First-principles data

Hf10Ga6C (P-31m) was studied in r²SCAN, where its free-carrier plasma frequency equals 2.44 eV, its Fermi velocity vF (rms) equals 2.64 ×10⁵ m/s, its figure of merit ρ0λ equals 24.4 ×10⁻¹⁶ Ω m², its lowest free-carrier plasma energy equals 1.94 eV, its ωp,max equals 3.20 eV and its best-axis ρλ equals 14.7 ×10⁻¹⁶ Ω m².
Within r2SCAN+U, monoclinic Tl5Ce2F12 (C2/m) is found to have a free-carrier plasma frequency of 0.22 eV, a Fermi velocity vF (rms) of 0.23 ×10⁵ m/s, a figure of merit ρ0λ of 251 ×10⁻¹⁶ Ω m², a lowest free-carrier plasma energy of 0.01 eV, an ωp,max of 0.38 eV and a best-axis ρλ of 84.3 ×10⁻¹⁶ Ω m².
trigonal SbTe2 (P-3m1) was studied in r2SCAN+rVV10, where its free-carrier plasma frequency equals 4.89 eV, its Fermi velocity vF (rms) equals 6.37 ×10⁵ m/s, its figure of merit ρ0λ equals 14.7 ×10⁻¹⁶ Ω m², its lowest free-carrier plasma energy equals 4.87 eV, its ωp,max equals 4.93 eV and its best-axis ρλ equals 13.4 ×10⁻¹⁶ Ω m².
1T'-WTe2 (P21/m) was studied in r2SCAN+rVV10, where its free-carrier plasma frequency equals 0.88 eV, its Fermi velocity vF (rms) equals 2.45 ×10⁵ m/s, its figure of merit ρ0λ equals 178 ×10⁻¹⁶ Ω m², its lowest free-carrier plasma energy equals 0.51 eV, its ωp,max equals 1.05 eV and its best-axis ρλ equals 133 ×10⁻¹⁶ Ω m².
monoclinic RhPt6Cu (C2/m) was studied in r²SCAN, where its free-carrier plasma frequency equals 4.43 eV, its Fermi velocity vF (rms) equals 2.90 ×10⁵ m/s, its figure of merit ρ0λ equals 8.53 ×10⁻¹⁶ Ω m², its lowest free-carrier plasma energy equals 4.30 eV, its ωp,max equals 4.51 eV and its best-axis ρλ equals 8.15 ×10⁻¹⁶ Ω m².
Within r²SCAN, Hf4Pd15Al (P4/mmm) is found to have a free-carrier plasma frequency of 2.58 eV, a Fermi velocity vF (rms) of 6.96 ×10⁵ m/s, a figure of merit ρ0λ of 54.6 ×10⁻¹⁶ Ω m², a lowest free-carrier plasma energy of 2.11 eV, an ωp,max of 2.79 eV and a best-axis ρλ of 45.1 ×10⁻¹⁶ Ω m².
triclinic CuRu2(P2O7)2 (P-1) was studied in r²SCAN, where its free-carrier plasma frequency equals 0.67 eV, its Fermi velocity vF (rms) equals 1.13 ×10⁵ m/s, its figure of merit ρ0λ equals 130 ×10⁻¹⁶ Ω m², its lowest free-carrier plasma energy equals 0.34 eV, its ωp,max equals 1.00 eV and its best-axis ρλ equals 64.1 ×10⁻¹⁶ Ω m².
monoclinic Zr4Ir2In5 (P2/m) was studied in r²SCAN, where its free-carrier plasma frequency equals 3.40 eV, its Fermi velocity vF (rms) equals 5.20 ×10⁵ m/s, its figure of merit ρ0λ equals 23.2 ×10⁻¹⁶ Ω m², its lowest free-carrier plasma energy equals 2.13 eV, its ωp,max equals 4.55 eV and its best-axis ρλ equals 13.7 ×10⁻¹⁶ Ω m².